Computed values

WSnO5 (space group I4mm, no. 107)
functional: SCAN
cell volume V: 258.0 Å³
number of formula units Z: 2

MgSr6Ba2 (space group Immm, no. 71)
functional: r²SCAN
cell volume V (Z = 2): 951.7 Å³

Cs2K2Mg4Sb3As (space group I4mm)
functional: GGA-PBEsol
conventional cell volume: 781.1 Å³
number of formula units Z: 2

orthorhombic PtSi (space group Pnma)
functional: GGA-PBEsol
conventional cell volume: 119.1 Å³
number of formula units Z: 4